Simulation summary

r2SCAN+rVV10 predicts that TlAuS2 in P4/mbm, #127 has a reflectivity (450 nm) of 35 %, a reflectivity (550 nm) of 37 %, a reflectivity (633 nm) of 37 % and a reflectivity (650 nm) of 37 %. DFT-r2SCAN gives Cd2SiS4 in I-4 a G of 20 GPa and a modulus of elasticity of 51 GPa. DFT-r2SCAN gives KCdAu3(CN)6 in P312, #149 a r2SCAN E_g w/o SOC of 2.39 eV. r2SCAN shifted to the HSE06 gap + spin-orbit coupling predicts that YbSiN2 in P21/c, #14 has a refractive index in the long-wavelength limit of 2.44, an optical dielectric constant of 5.97, a RI at 589 nm of 2.74, a long-wavelength refractive-index anisotropy of 0.060, an optical anisotropy Δn (589 nm) of 0.107 and a photon energy at which the direct absorption coefficient reaches 1 μm⁻¹ of 2.44 eV. DFT-r2SCAN predicts that Nb2VIr in Ama2, #40 has a Nb–V nearest-neighbor distance of 2.49 Å, a shortest Nb–Nb distance of 2.53 Å and a Nb–Ir nearest-neighbor distance of 2.78 Å. DFT-HSE06 gives Ba on Hf's site next to Sc on Hf's site in monoclinic HfO2 in P21/c (remark: the host may rearrange around Ba_Hf–Sc_Hf(-1)) a (−/3−) CTL above the VBM of 2.10 eV and a (−/3−) CTL below the CBM of 3.58 eV. r2SCAN with HSE06 band edges predicts that N at the As position (NAs) in Ca3Ge2As4 in P21/c, #14 (site 4e at 0.03 0.69 0.22) has a 0–0 transition energy for hole capture starting from charge state -2 of 0.93 eV, a lattice reorganization energy λ (h⁺ capture, initial q = -2) of 0.36 eV, a mean phonon energy ħω for hole capture at q = -2 of 27 meV, a lower bound on the HR factor for hole capture at charge -2 of 13.4, a crossing-point barrier for nonradiative multiphonon hole capture by the center in charge state -2 of 0.23 eV and a PL band maximum ħω_max for radiative capture of a VBM hole in charge state -2 of 0.58 eV. r2SCAN+rVV10 gives Fd-3m YPt2(110) on R-3m CaCN2(01-12) (remark: this method failed a lab check: work of separation) an ideal work of separation of 1.21 J/m^2. DFT-r2SCAN predicts that Sc4RuRh2 in R-3m, #166 has a hyperbolic window width of 0.00 eV and an interband ε_2 averaged over 800–2500 nm of 45. DFT-r2SCAN predicts that Sc3MgAg in Cmcm, #63 has a μ_0M of 0.17 T and a spin polarization at the Fermi level of 1 %. r2SCAN+rVV10 predicts that antifluorite rubidium monoxide (111) (top layer Rb, then O) (remark: The ionisation energy lies outside the usual range, so it may be wrong) has an outward relaxation of surface Rb atoms relative to the slab center of 0.11 Å. r2SCAN with HSE06 band edges predicts that Nb on GaAs(110) (remark: this method failed a lab check: a barrier's change between two contacts on one III–V crystal; this method failed a lab check: a barrier's change between two nitrides or other such compounds on Si or Ge) has a Schottky barrier Φ_n of 0.90 eV and a Schottky barrier Φ_p of 0.33 eV. Experimentally, Nb on GaAs has a Schottky barrier for electrons of 0.77 eV (film, 1e+16 carriers per cm³, MOCVD-grown GaAs, metal deposited in UHV, I-V). DFT-r2SCAN predicts that rubidium azide in P4/mmm, #123 has an orientationally averaged effective hole mass (harmonic average) of 2.182 m_e. DFT-r2SCAN gives LaCuSi in I41md an ε″ (interband, 0.5 eV) of 27, an ε″ (interband, 0.75 eV) of 36, an ε″ (interband, 1 eV) of 39, an ε″ (interband, 1.25 eV) of 30, an ε″ (interband, 1.5 eV) of 17 and an ε″ (interband, 2 eV) of 14. DFT-r2SCAN predicts that magnesium aluminate in P3m1, #156 (at 300 K) has a κ_L,a of 26 W/m-K, a κ_L,b of 26 W/m-K and a κ_ph ∥ c of 25 W/m-K. When MgAl2O4 (spinel, Fd-3m) is measured, the thermal conductivity is 14.6 W/(m K) (298 K) and the thermal conductivity is 15 W/(m K) (single crystal, 298 K). r2SCAN+rVV10 gives MgIBr in C2/m, #12 a conduction-band mass along the layers of 0.28 m_e, an electron effective mass m_n* (density of states) of 0.32 m_e, a CB effective density of states at 300 K of 4.5e+18 cm⁻³, a splitting between the lowest and second-lowest conduction bands of 0.16 eV, a m_h* of 0.99 m_e and a m_h* (∥ layers) of 0.67 m_e. r2SCAN+rVV10 predicts that SrTeSe2 in Pm, #6 has an average electron effective mass of 0.29 m_e. DFT-r2SCAN gives ZnPtSbO6 in P-31c, #163 a 5p orbital population per Sb atom (occupied states) of 1.0, an occupied Sb 5p band centre relative to E_F of -5.23 eV, a 2p orbital population per O atom (occupied states) of 5.0 and an occupied O 2p band centre relative to E_F of -3.34 eV. DFT-r2SCAN gives PtAu2Sn2Sb2 in C2/m, #12 a color coordinate L* of 85, an a* value of 0.00, a b* of -1 and a colour coordinate C* (CIELAB) of 1. DFT-r2SCAN predicts that YbRu2Ir2Sb12 in C2/m, #12 has a crystal density of 9.05 g/cm^3, a formation energy ΔE_cp relative to the most competing phases of 2 meV/atom, a cohesive energy (E_coh) of 3.92 eV/atom and a DOS(E_F) of 0.01 per eV per atom. DFT-r2SCAN gives GdFeNi4 (211) in Pmma, #51 a specific surface energy of 2.09 J/m^2. DFT-PBEsol predicts that FeNi9Cu2 in P4/mmm, #123 has a formation enthalpy of -0.01 eV/atom. DFT-r2SCAN gives Sr2WO5 in C2/c an average QTAIM charge of Sr of 1.63 e, an average QTAIM charge of W of 3.17 e and an average QTAIM charge of O of -1.29 e. DFT-r2SCAN predicts that Ta2Co2Pd in P4/mbm has a G of 109 GPa, a modulus of elasticity of 281 GPa, a Poisson's ratio of 0.29, a crystal density of 13.8 g/cm^3, an incompressibility K of 223 GPa and an elastic anisotropy index Aᵁ of 0.03. DFT-r2SCAN predicts that K2ZnCr2O8·2H2O in C2/c, #15 has a C46 of -7.0 GPa. PBEsol+SOC gives Ba2ZnGe in Fm-3m, #225 a density of electronic states g(E) within roughly 0.2 eV on either side of the Fermi level of 0.151 states/eV per atom and an average Fermi velocity of 4.367 10⁵ m/s. DFT-HSE06 predicts that the (010) surface of CuAlSeTe in Cc (12.2 Å film) has a surface IP of 5.85 eV. mBEEF gives Ta2RuAl3 in P63/mmc, #194 an average volume per atom of 15.0 Å^3/atom. r2SCAN with HSE06 band edges predicts that Cu at the Zr position (CuZr) in baddeleyite (zirconium dioxide) (in the growth that favours it most) has an E_f(q = +2, E_F = E_VBM) of 1.97 eV, an E_f(q = +1, E_F = E_VBM) of 2.70 eV, an E_f(q = -1, E_F = E_VBM) of 4.62 eV and an E_f(q = -2, E_F = E_VBM) of 6.51 eV. r2SCAN with HSE06 band edges predicts that Li on Zn's site in ZnGa2Se4 in P-42m (remark: further charges may be stable) has a 0–0 transition energy for electron capture starting from charge state 0 of 1.56 eV, a structural relaxation energy after a defect of charge 0 captures an electron of 0.55 eV, a mean phonon energy ħω for electron capture at q = 0 of 22 meV, a Huang–Rhys factor (lower bound) for electron capture in the 0 charge state of 25.3, a classical ΔE_b for nonradiative electron capture at charge 0 of 0.46 eV and a peak emission energy E_em for electron capture at charge 0 (if radiative) of 1.01 eV. r2SCAN+U predicts that gillespite-type SrCrSi4O10 (at 300 K) has a median group speed of heat-carrying modes in the direction of poorest heat conduction of 2.0 km/s. DFT-HSE06 predicts that NiVF6 in P-1, #2 has a magnitude of the largest Ni magnetic moment within atomic spheres of 1.76 μB and a magnitude of the largest V magnetic moment within atomic spheres of 0.79 μB.